Task: estimate the PBEsol result for KO4Br (space group I41/a).
Answer: unit cell volume (Z = 4) 398.4 Å³

Q: What does PBEsol give for trigonal K$_3$H$_2$Br (space group P$\bar{3}$m1)?
A: The unit cell volume is 159.5 Å³ and the number of formula units Z is 1.

Q: What does PET-OMAD-S (machine-learned potential) give for tetragonal YHfPt$_2$ (space group P4/mmm)?
A: The unit cell volume (Z = 1) is 77.49 Å³.

Q: What does PBE give for monoclinic MgZn$_3$Cd$_2$O$_6$ (space group Cm)?
A: The cell volume V is 327.7 Å³ and the number of atoms in the cell is 24.

Task: estimate the PBE result for D022 TaAl$_3$.
Answer: unit cell volume (Z = 2) 127.4 Å³

Task: estimate the LDA result for hexagonal InN (space group P$\bar{6}$m2).
Answer: cell volume 25.17 Å³, number of formula units Z 1 and volume per atom 12.59 Å³

Task: estimate the r2SCAN+rVV10 result for monoclinic InGa$_3$S$_4$ (space group P2$_1$/m).
Answer: cell volume 721.6 Å³, number of formula units Z 4 and volume per atom 22.55 Å³

Task: estimate the r²SCAN result for tetragonal TaRh$_4$Al$_5$ (space group P4/mmm).
Answer: volume of the conventional unit cell (10 atoms) 138.7 Å³